SnK2I6 in P21/c, #14 / DFT (PBEsol) / ΔE relative to Fm-3m: -32.04 meV atom⁻¹